First-principles data

Compound & Symmetry & System & Functional & Remark & Result \\
\hline
Rb2AgAs3Se6 & P21/c & Ba on Rb's site, site 4e at 0.28 0.63 0.61, in the growth that favours it most & r²SCAN+rVV10 with HSE06 band edges & further charges may be stable & formation energy with Fermi level at valence band top (charge +1) -0.38 eV \\
La3CuSiS7 & #173 & Zr_La center, in the growth that favours it most & r²SCAN with HSE06 band edges & further charges may be stable & formation energy with Fermi level at valence band top (charge +1) -0.62 eV; formation energy with Fermi level at valence band top (charge 0) 1.37 eV; formation energy with Fermi level at valence band top (charge -1) 4.36 eV \\
BaCu2O2 & #141 & O_i center, in the growth that favours it most & r²SCAN with HSE06 band edges & - & formation energy with Fermi level at valence band top (charge -1) 2.43 eV; formation energy with Fermi level at valence band top (charge -2) 4.69 eV \\
zinc-blende CdSe & - & Y_Cd center, in the growth that favours it most & r²SCAN+rVV10 with HSE06 band edges & further charges may be stable & formation energy with Fermi level at valence band top (charge +1) -0.47 eV; formation energy with Fermi level at valence band top (charge 0) 1.04 eV \\